Simulation summary

At the DFT-HSE06 level, Ca2NI [P63/mmc] shows a computed least direct gap of 3.45 eV, a computed band gap with spin-orbit coupling of 3.23 eV and a computed least direct gap with spin-orbit coupling of 3.26 eV.

At the r²SCAN+rVV10 level, ammonium heptafluoroprotactinate(V) ((NH4)2PaF7) [P21/c] shows an electron mass (along a) of 19 m_e.

At the DFT-r2SCAN level, Li2 Np1 S3 [C2/m] shows a volume of 20.1 Å³/atom.

According to DFT-r2SCAN, V3PdCu [I4mm] has a density of states within about 0.4 eV of the Fermi level of 0.872 states/eV per atom.

At the HSE06 + spin-orbit coupling level, calcium monophosphide (CaP) [P-62m] shows a undoped conductivity over relaxation time (a, 600 K) of 0.00021 ×10¹⁸ per Ω m s, a undoped conductivity over relaxation time (a, 900 K) of 0.011 ×10¹⁸ per Ω m s, a undoped conductivity over relaxation time (c, 600 K) of 0.0011 ×10¹⁸ per Ω m s and a undoped conductivity over relaxation time (c, 900 K) of 0.050 ×10¹⁸ per Ω m s.

According to r²SCAN+rVV10, a-Se0.34Ge0.27Ag0.2Ga0.19 (remark: a learned potential made the glass) has a harmonic heat capacity (100 K) of 0.222 J/(g K), a harmonic heat capacity (150 K) of 0.261 J/(g K), a harmonic heat capacity (200 K) of 0.279 J/(g K), a harmonic heat capacity (250 K) of 0.288 J/(g K), a harmonic heat capacity (300 K) of 0.294 J/(g K) and a harmonic heat capacity (400 K) of 0.299 J/(g K).

According to r²SCAN+rVV10, amorphous Sb31As26Se32Te11 (remark: a learned potential made the glass; this method failed its lab check; its conductivities tend to be low) has a Allen-Feldman thermal conductivity (100 K) of 0.141 W/(m K), a Allen-Feldman thermal conductivity (150 K) of 0.149 W/(m K), a Allen-Feldman thermal conductivity (200 K) of 0.152 W/(m K), a Allen-Feldman thermal conductivity (250 K) of 0.153 W/(m K), a Allen-Feldman thermal conductivity (400 K) of 0.155 W/(m K) and a Allen-Feldman thermal conductivity (500 K) of 0.156 W/(m K).

According to r²SCAN+rVV10, Nb2 Se6 Ti1 [C2/m] has an energy of formation of -1.07 eV/atom.